First-principles data

formula & symmetry & system & theory & remark & result \\
\hline
Au0.5Fe0.5 & Im-3m & random alloy & r2SCAN & The cell didn't keep the structure that is given, since it was strained by 21%, so its values are those of a distorted form & V/N 15.1 Å³/atom \\
P-31m CdAs2O6(10-10) on Fm-3m Rb2PbCl6(100) & - & - & r2SCAN+rVV10 with HSE06 band edges & - & valence-band edge of CdAs2O6 above that of Rb2PbCl6 -3.02 eV; conduction-band edge of CdAs2O6 above that of Rb2PbCl6 -1.07 eV \\
NaLiCdSnS3Se & P1 & - & PBEsol & - & compression modulus 36 GPa \\
HfP2O6F2 & P-3m1 & two-dimensional (2D) nanosheet, 2-layer & SevenNet-l3i5+D3(BJ) (machine-learned potential) & - & energy of cleavage 0.30 J m⁻² \\
Tb2O2Te & I4/mmm & negative charge carriers (e⁻) & r2SCAN + spin-orbit coupling & - & thermoelectric power at 300 K and a carrier density of 1e+18 cm⁻³ -646 μV K⁻¹; thermoelectric power at 300 K and a carrier density of 1e+19 cm⁻³ -448 μV K⁻¹; thermoelectric power at 300 K and a carrier density of 1e+20 cm⁻³ -249 μV K⁻¹; thermoelectric power at 300 K and a carrier density of 1e+21 cm⁻³ -62 μV K⁻¹ \\
Ni12AlSb3 & P4/mmm & - & LDA & doubtful: it includes the strain energy of another functional's geometry & heat of formation -0.26 eV atom⁻¹ \\
Sr3Si2As4 & C2/c & for T = 300 K & r2SCAN+rVV10 & - & cubic anharmonic force as a percentage of the harmonic force at classical thermal displacements 19; four-phonon scattering as a percentage of all scattering of heat-carrying phonons 8; percentage of lattice thermal conductivity from wave-like tunnelling 6 \\
LuNpO4 & R-3m & - & HSE06 & - & calculated minimum direct band gap 2.69 eV \\
amorphous Sn71Hf29 oxide & - & - & r2SCAN+rVV10 & a learned potential made the glass; this method failed its lab check; its conductivities tend to be low & vibrational thermal conductivity at 600 K in the Allen–Feldman model 0.944 W/(m·K) \\
RuSeS & P2_13 & - & r2SCAN & - & square root of the per-axis mean-square displacement (MSD) of Ru at 298 K 0.050 Å; square root of the per-axis mean-square displacement (MSD) of Se at 298 K 0.055 Å; square root of the per-axis mean-square displacement (MSD) of S at 298 K 0.058 Å \\
FrPu2Cl6 & C2/m & - & r2SCAN+rVV10 & - & Pu-projected spin moment magnitude from a calculation with spin-orbit coupling 4.92 μ_B; spin contribution to the total magnetic moment with SOC 10.72 μB per formula unit \\
Mg2PdO4 & Imma & - & r2SCAN & - & 4d-projected electron count per Pd site in the occupied bands 7.9; normalized first moment of the occupied Pd 4d projected density of states about the VBM -3.98 eV; 2p-projected electron count per O site in the occupied bands 5.2; normalized first moment of the occupied O 2p projected density of states about the VBM -2.91 eV \\
OsOF5 & Pnma & - & r2SCAN+rVV10 shifted to the HSE06 gap & - & index of refraction along a at a wavelength of 589 nm 1.97; b-axis refractive index at 589 nm 1.85; nc(589 nm) 2.04 \\
Sr4CuRu3O12 & Im-3m & - & r2SCAN & - & V/N 12.2 Å³/atom \\
KCuZrS3 & Cmcm & Cu on the K site, defect formation energy minimized over growth conditions & r2SCAN with HSE06 band edges & - & defect formation energy ΔHD,q (q = 0, EF = EV) 0.45 eV \\
MoNiP2 & P6_3/mmc & mobile holes (h⁺) & HSE06 + spin-orbit coupling & - & thermoelectric power at 600 K and a carrier density of 1e+18 cm⁻³ -1 μV K⁻¹; thermoelectric power at 600 K and a carrier density of 1e+19 cm⁻³ -1 μV K⁻¹; thermoelectric power at 600 K and a carrier density of 1e+20 cm⁻³ -1 μV K⁻¹; thermoelectric power at 600 K and a carrier density of 1e+21 cm⁻³ 2 μV K⁻¹ \\